Formula & Symmetry & Case & lab value & Functional & Remark & Result \\
\hline
SnGe$_{2}$O$_{5}$ & P2$_{1}$/c & - & - & r²SCAN+rVV10 & - & mass density 6.24 g/cm³; ΔE vs. competing phases 49 meV per atom; cohesive energy (E$_{coh}$) 4.98 eV atom⁻¹ \\
hexagonal diamond Si & P63/mmc & +0.5% uniaxial strain along [0001] & unstrained Si (Fd-3m): thermal conductivity = 150 W/(m K) (bulk); unstrained Si (diamond cubic, Fd-3m): thermal conductivity = 150 W/(m K) (300 K); unstrained Si (diamond, Fd-3m): thermal conductivity = 1.5 W/(cm K) & r2SCAN & - & softest optical mode frequency at q = 0 (negative if unstable) 111.6 cm^-1; average κ$_{L}$ at 300 K 126.9 W/(m K); κ$_{ph}$(300 K) perpendicular to the c axis 131.8 W/(m K); phonon thermal conductivity along the c-axis at 300 K 117.2 W/(m K); Tr(κ$_{L}$)/3 at 300 K with zero isotopic mass variance 135.1 W/(m K) \\
ZnO (0001)–NbPd$_{3}$ interface & - & - & - & r²SCAN with HSE06 band edges & this method failed its lab check & Φ$_{Bn}$ -0.06 eV; Φ$_{Bp}$ 2.56 eV \\
VSbSe & C2/m & - & - & r²SCAN+rVV10 & - & plasma frequency 1.54 eV; rms band velocity at the Fermi level 2.37 ×10⁵ m/s; ρ$_{0}$ × λ 62.9 ×10⁻¹⁶ Ω m²; ω$_{p}$,min 0.81 eV; maximum plasma energy ħω_p 2.31 eV; electrical resistivity times electron mean free path (ρ·λ) for transport along the best axis 33.7 ×10⁻¹⁶ Ω m² \\